Computed values

formula  space group  system  theory  remark  result
Ca2Rh  Fm-3m  -  r2SCAN  -  interband ε2 (0.5 eV) 0.07; interband ε2 (0.75 eV) 1.4; interband ε2 (1 eV) 6.1; interband ε2 (1.25 eV) 13; interband ε2 (1.5 eV) 31; interband ε2 (2 eV) 15
ScCu3  Pmmn  -  r2SCAN  -  magnetic moment 0.0 μB per atom
Ga2Mg2Se3S2  P-3m1, No. 164  temperature: 600 K  r²SCAN+rVV10  -  lattice thermal conductivity (a) 5.4 W/(m K); lattice thermal conductivity (b) 5.4 W/(m K)
Sn2Ti4CO  P-3m1, No. 164  -  r2SCAN  -  mean Bader basin volume (Ti) 10.3 Å³; mean Bader basin volume (Sn) 26.2 Å³; mean Bader basin volume (C) 14.2 Å³; mean Bader basin volume (O) 10.2 Å³
Pna21 MgSiN2(010)/P41212 TeO2(100)  -  -  r²SCAN+rVV10 with HSE06 band edges  -  valence offset (film less substrate) 0.63 eV; conduction offset (film less substrate) 2.10 eV
P6/mmm HfB2(11-20)/P21/c Pb2O3(10-2)  -  -  r²SCAN+rVV10 with HSE06 band edges  this method failed a lab check: a barrier's change between two metals on one substrate  electron barrier 0.21 eV; hole barrier 1.78 eV
Zn3Te2Se  Cc, No. 9  -  r²SCAN+rVV10 and r²SCAN  signs depend on the cell's orientation  piezoelectric stress coefficient (e11) -0.03 C/m²; piezoelectric stress coefficient (e12) 0.03 C/m²; piezoelectric stress coefficient (e13) 0.00 C/m²; piezoelectric stress coefficient (e15) -0.02 C/m²; piezoelectric stress coefficient (e24) -0.02 C/m²; piezoelectric stress coefficient (e26) 0.03 C/m²
GaInZnSe4  I-4, No. 82  electrons  r²SCAN+SOC  -  highest power factor over relaxation time (300 K) 1.5 ×10¹⁰ W/(m K² s); highest power factor over relaxation time (600 K) 4.1 ×10¹⁰ W/(m K² s); highest power factor over relaxation time (900 K) 8.4 ×10¹⁰ W/(m K² s)
Ga2Co3Mn  P4/nmm, No. 129  -  r2SCAN  -  bulk modulus 183 GPa
amorphous Ge27Si20Te53  -  -  r²SCAN with HSE06's shift  a learned potential made the glass  refractive index at 1550 nm 3.884
RhMgSi3  Imm2, No. 44  -  r2SCAN  -  elastic constant (C44) 56.3 GPa; elastic constant (C55) 26.8 GPa; elastic constant (C66) 24.1 GPa
Ta2V2CrRh  Pm  -  mBEEF  -  density of states within about 0.4 eV of the Fermi level 0.743 states/eV per atom
KBe2PH2  Cmcm  -  r²SCAN+SOC  -  valence spin splitting 0.00 meV; valence spin splitting coefficient α 0.00 eV Å; conduction spin splitting 0.00 meV; conduction spin splitting coefficient α 0.00 eV Å
AlMo4SiN2  P-6m2, No. 187  -  r2SCAN  -  density 7.766 g/cm³; mean distance to the nearest neighbour 2.296 Å; lattice constant a 2.844 Å; lattice constant c 14.25 Å; mean distance from the Mo site to its 3 nearest neighbours 2.159 Å
Er2Re3Si5  P4/mnc  -  r2SCAN  -  states at Fermi level with spin-orbit coupling 0.36 per eV per atom
Sc2Sr3TeO9  P-3m1, No. 164  -  r2SCAN  has imaginary modes; without LO-TO splitting  highest zone-center phonon 827 cm⁻¹
YNaCl4  P-1, No. 2  -  r²SCAN+rVV10  -  bulk modulus 26 GPa
Bi2RhLa  P4/nmm, No. 129  -  r²SCAN+rVV10  -  interband ε2 (0.5 eV) 92; interband ε2 (0.75 eV) 56; interband ε2 (1 eV) 26; interband ε2 (1.25 eV) 15; interband ε2 (1.5 eV) 13; interband ε2 (2 eV) 11
TaKFr2Po4  I-42m, No. 121  -  r²SCAN+rVV10  -  density 6.58 g/cm³; formation energy with spin-orbit coupling -0.614 eV/atom
Cu3NiO6  Cmmm, No. 65  -  PBEsol  doubtful; without LO-TO splitting  highest zone-center phonon 683 cm⁻¹
CsHgPo  Immm  -  r²SCAN+rVV10  -  sunlight absorbed by an opaque piece 71 %; daylight through a 10 nm film 56 %; width of hyperbolic range 0.00 eV; mean interband ε2 from 800 to 2500 nm 4.1
1T-platinum diselenide  -  -  M06-SX  -  density of states within about 0.2 eV of the Fermi level 0.034 states/eV per atom
Mo5Ta6Ti  Cmmm, No. 65  -  r2SCAN  -  sizes of spin moments (with spin-orbit coupling, Ti) 0.41 μB; net spin moment (with spin-orbit coupling) 0.72 μB per formula unit
AlZn2O2N  Cmc21, No. 36  substitutional C impurity at the N site, chemical potential limit: equilibrium with host decomposition phases  r²SCAN with HSE06 band edges  further charges may be stable  formation energy with Fermi level at valence band top (charge +1) 3.71 eV; formation energy with Fermi level at valence band top (charge 0) 4.85 eV; formation energy with Fermi level at valence band top (charge -1) 7.04 eV